Computed values

ZnHgCdTe$_3$ [P3m1]
functional: PBEsol
modulus of rigidity (Hill average): 16.49 GPa
aggregate Young's modulus Y (VRH): 44.00 GPa
C$_{11}$: 68.67 GPa
C$_{12}$: 32.15 GPa
C$_{13}$: 29.69 GPa

LaCuGeTe3 [Cmcm]
functional: r2SCAN
ε$_{inf}$: 15.93

Heusler SnPd$_2$Y
functional: PBEsol
bulk modulus B$_0$: 125 GPa

Tb6MgO6Cl8 [P-3m1], temperature: 300
functional: Boltzmann equation in r2SCAN+rVV10
average frequency-normalised phonon broadening at room temperature from r2SCAN including dispersion interactions: 1.5 %
Wigner coherence term as a fraction of the total lattice thermal conductivity at room temperature (r2SCAN, Boltzmann transport): 1 %